First-principles data

At the PET-MAD-S 1.6 (machine-learned potential) level, IrRhSn (Pnma) shows a unit-cell volume of 190.4 Å³ and a number of formula units Z of 4.
At the r2SCAN level, La$_2$Zn$_3$ (P-3m1) shows a volume of the unit cell (Z = 1) of 116.9 Å³.
At the PET-OMAD-S (machine-learned potential) level, MgBeO$_2$ (Cm) shows a volume of the conventional unit cell (16 atoms) of 147.8 Å³ and a volume per atom of 9.237 Å³.
At the r2SCAN+rVV10 level, 3R-CuAlO$_2$ shows a unit cell volume (hexagonal axes, Z = 3) of 117.8 Å³.
At the PBEsol level, CrP (Cmcm) shows a conventional cell volume (Z = 4) of 91.78 Å³ and a volume per atom of 11.47 Å³.
At the rVV10 level, ScGe$_2$SbSe$_5$ (P3m1) shows a conventional cell volume of 226.2 Å³ and a number of atoms in the cell of 9.
At the PBEsol level, Ni$_2$In (C2/m) shows a unit cell volume of 162.4 Å³ and a number of formula units Z of 4.
According to PBEsol, Mg$_2$ScAg$_3$ (P4/mmm) has a unit cell volume of 109.8 Å³ and a number of atoms in the cell of 6.
At the MACE-MPA-0 (machine-learned potential) level, AlNO$_4$ (P2$_1$) shows a volume of the unit cell (12 atoms) of 140.1 Å³.
According to r2SCAN+rVV10, PtAuAl$_3$ (P3m1) has a conventional cell volume (5 atoms) of 82.65 Å³.
At the r2SCAN+D3(BJ) level, 1T-NbS2 (P-3m1) shows a cell volume V of 57.77 Å³ and a number of formula units Z of 1.
According to PET-MAD-S 1.6 (machine-learned potential), PdAg$_2$Sn (Fm-3m) has a unit cell volume (Z = 4) of 285.6 Å³.
According to r2SCAN, Ca$_4$Ag$_3$Ga (P4/mmm) has a conventional cell volume (8 atoms) of 198.7 Å³.
At the PBEsol level, BaSi$_2$ (I4$_1$/amd) shows a conventional cell volume of 297.2 Å³, a number of formula units Z of 4 and a volume per atom of 24.77 Å³.
At the r2SCAN+U level, Tl$_2$VF$_6$ (C2/m) shows a unit cell volume (18 atoms) of 286.2 Å³ and a volume per atom of 15.90 Å³.
At the r2SCAN+rVV10 level, CuSn$_2$As$_3$ (Cc) shows a volume of the unit cell of 605.5 Å³ and a number of formula units Z of 4.
According to LDA, Sn2GeSeTe2 (P3m1) has a cell volume V of 164.7 Å³ and a number of atoms in the cell of 6.
At the rev-vdW-DF2 level, InGa$_2$S$_3$ (C2/m) shows a unit cell volume of 560.5 Å³, a number of atoms in the cell of 24 and a volume per atom of 23.35 Å³.
At the r2SCAN level, MgPd$_4$Au$_4$ (I4/mmm) shows a unit cell volume (18 atoms) of 290.3 Å³.
According to PET-MAD-S 1.6 (machine-learned potential), TaNbP$_2$ (P4/mmm) has a unit cell volume of 64.99 Å³ and a number of atoms in the cell of 4.
According to PBEsol, MnAs (P6$_3$/mmc) has a unit cell volume (Z = 2) of 59.21 Å³.
According to LDA, InSiTe3 (R-3) has a unit cell volume (hexagonal axes, Z = 6) of 895.1 Å³.
According to r2SCAN, Na$_2$TlAs (Fm-3m) has a unit cell volume of 378.7 Å³, a number of atoms in the cell of 16 and a volume per atom of 23.67 Å³.
At the PBE+U level, CsNa$_7$Co$_2$O$_6$ (C2/m) shows a cell volume V (32 atoms) of 529.9 Å³.
At the HSE12s level, TiRh$_3$In$_2$ (P4/mmm) shows a conventional cell volume of 94.33 Å³, a number of formula units Z of 1 and a volume per atom of 15.72 Å³.
According to r2SCAN+rVV10, C$_2$H$_6$ONCl (P2$_1$/m) has a cell volume (22 atoms) of 213.2 Å³.
According to r2SCAN, PtZnGa$_2$ (P-3m1) has a volume of the conventional unit cell (4 atoms) of 69.67 Å³.
At the PBEsol level, Hf$_5$InPt$_4$ (C2/m) shows a volume of the unit cell (20 atoms) of 412.6 Å³ and a volume per atom of 20.63 Å³.
At the PBE level, Na2ZrI6 (Fd-3m) shows a volume of the conventional unit cell of 5789 Å³, a number of formula units Z of 8 and a volume per atom of 80.40 Å³.
At the r2SCAN level, TaV2O4F2 (P42/mnm) shows a volume of the unit cell of 204.5 Å³, a number of formula units Z of 2 and a volume per atom of 11.36 Å³.
According to PBE, CoAl$_2$ (P-3m1) has a volume of the conventional unit cell of 41.02 Å³, a number of formula units Z of 1 and a volume per atom of 13.67 Å³.
At the r2SCAN+D3(BJ)-ATM level, fluorite-type SnO$_2$ (Fm-3m) shows a unit cell volume of 129.4 Å³ and a number of formula units Z of 4.